| Crystal | Space group | Functional | Volume-normalized absorption cross section of a small nanosphere in water (400–700 nm) [μm²/μm³] | Volume-normalized absorption cross section of a small nanosphere in water (700–1350 nm) [μm²/μm³] |
|---|---|---|---|---|
| NbFeCoAl | F-43m | DFT-r2SCAN | 8.1 | 4.0 |
| CaY₂GeC | P4/mmm | DFT-r2SCAN | 12 | 4.6 |
| BaCu2Au9 | I41/amd | DFT-r2SCAN | 28 | 3.1 |
| Sr₄Pt | Cmce | r2SCAN+rVV10 | 60 | 7.6 |
| Y2CuGe4 | Amm2 | DFT-r2SCAN | 14 | 4.6 |
| Hf₃TiN | C2/m | DFT-r2SCAN | 15 | 5.6 |
| Ti4Mo2Al3 | C2/m | DFT-r2SCAN | 12 | 4.2 |
| CaY₂Ag | P4mm | DFT-r2SCAN | 27 | 6.9 |
| TiNi₆Pd | P4/mmm | DFT-r2SCAN | 10 | 3.2 |
| ScTiCo4 | F-43m | DFT-r2SCAN | 12 | 3.6 |
| PdPtCuGa | F-43m | DFT-r2SCAN | 25 | 5.7 |
| HfFe | Pm-3m | DFT-r2SCAN | 9.7 | 5.0 |
| Pt₂InSb | P-6m2 | DFT-r2SCAN | 17 | 6.6 |
| BiNiTe | Pmn2₁ | DFT-r2SCAN | 13 | 4.3 |
| Ti6AsN4 | Cmcm | DFT-r2SCAN | 20 | 4.6 |
| RhPt₂ | Immm | DFT-r2SCAN | 9.7 | 2.1 |
| Y₃SeS₂ | P-3m1 | DFT-r2SCAN | 62 | 3.3 |
| PtCu9Au2 | P4/mmm | DFT-r2SCAN | 23 | 3.1 |
| Rh₄Zn₂GaSn | P4/mmm | DFT-r2SCAN | 16 | 6.1 |
| LaAu₅Ga₂Sn | P4/mmm | DFT-r2SCAN | 15 | 5.3 |
| θ-TaN | - | DFT-r2SCAN | 5.5 | 1.8 |
| Sc₅Ag₃ | P6₃/mcm | DFT-r2SCAN | 23 | 7.0 |
| CaPtInSn | Cmc2₁ | DFT-r2SCAN | 16 | 6.8 |
| Hf₄Ir₃Cu | Pmm2 | DFT-r2SCAN | 14 | 5.6 |
| BaTiSe₃ | C222₁ | r2SCAN+rVV10 | 11 | 3.4 |
| SrRhBi | P2₁/c | r2SCAN+rVV10 | 20 | 5.8 |
| SrPd2Sb2 | P21/m | DFT-r2SCAN | 30 | 6.0 |
| Ni₂AuGa | P4/mmm | DFT-r2SCAN | 17 | 3.0 |
| Hf₃Pd₂CuAl₃ | P-62m | DFT-r2SCAN | 14 | 3.9 |
| Zr₂PtAu | P2₁/m | DFT-r2SCAN | 17 | 5.3 |
| MgPt₂Ge | Cmcm | DFT-r2SCAN | 18 | 5.4 |
| Sc₄MgIr₂Ga | R-3m | DFT-r2SCAN | 15 | 6.9 |